First-principles data

According to DFT (PBE), GaBAs₂ in P-4m2, no. 115 has a theoretical band gap of 0.43 eV.
At the r2SCAN+rVV10 with independent particles and HSE06's gap, where absorption reaches 1 per μm level, K₂SnO₂ in P2₁2₁2₁, no. 19 shows a photon energy at which the absorption coefficient reaches 1 μm⁻¹ of 3.20 eV.
At the DFT (r2SCAN) level, ordered Cs₀.₅Na₀.₅Ni₂As₂ in P4/mmm, no. 123 shows an RMS Fermi velocity vF,rms of 5.05 10⁵ m/s and a plasma frequency anisotropy ωp,mid/ωp,min of 4.2.
According to DFT (r2SCAN), YZnGa in P63/mmc has a ΔEf of -0.64 eV per atom.
According to DFT (r2SCAN), Gd₂MgTe₄ in P-3m1, no. 164 has a theoretical density of 5.59 g/cm3, a signed distance to the hull of all other phases (positive above) of 47 meV atom⁻¹ and an energy of cohesion of 4.13 eV per atom.
According to r2SCAN+rVV10, CeFeSi in P4/nmm has a largest local magnetic moment (spin contribution) of 0.523 μB.
According to DFT (r2SCAN), tetragonal lanthanum oxyfluoride has a theoretical density of 6.05 g/cm3 and an energy of cohesion of 6.61 eV per atom. When LaOF (phase not stated) is measured, the density is 6.02 g/cm³.
According to HSE06@PBE, CsLuS2 in R-3m has a theoretical direct band gap of 3.753 eV.